Q: What does r2SCAN meta-GGA give for PbO2(0 0 1) surface (Pnma)?
A: The surface energy is 0.59 J/m².

Task: estimate the r2SCAN meta-GGA result for BaTlO3 (Pm-3m).
Answer: bulk modulus 111 GPa

Q: What does r2SCAN meta-GGA give for Mg5Zn4(1 0 0) surface (I4/mmm) (17.5 Å film)?
A: The density of states within about 0.2 eV of the Fermi level is 0.372 states/eV per atom.

Task: estimate the r2SCAN meta-GGA result for Mn5Ga2Si (I4/mmm).
Answer: volume 12.8 Å³ per atom

Q: What does r2SCAN meta-GGA give for PdPt2Se4 (Fd-3m)?
A: The sunlight absorbed by an opaque piece is 48 %, the daylight through a 10 nm film is 23 % and the mean interband ε2 from 800 to 2500 nm is 20.

Task: estimate the r2SCAN meta-GGA result for TbZnSn2 (P4/nmm).
Answer: states at Fermi level with spin-orbit coupling 0.39 per eV per atom

Task: estimate the r2SCAN meta-GGA result for Ti4Co3 (R-3).
Answer: mean Bader basin volume (Ti) 10.9 Å³ and mean Bader basin volume (Co) 17.9 Å³

Q: What does r2SCAN meta-GGA give for Na3Eu(CO3)3 (Ama2)?
A: The elastic constant (C11) is 135 GPa, the elastic constant (C12) is 34.8 GPa, the elastic constant (C13) is 42.0 GPa, the elastic constant (C22) is 124 GPa, the elastic constant (C23) is 41.6 GPa and the elastic constant (C33) is 73.5 GPa.